formula & space group & system & method & mean first-shell distance R for Sc–Ni pairs [Å] & mean first-shell distance R for V–Ni pairs [Å] \\
\hline
Sc$_{x}$V$_{1-x}$Ni$_{2}$Sn (x = 0.5) & Fm-3m & random mixed crystal & r²SCAN & 2.75 & 2.56 \\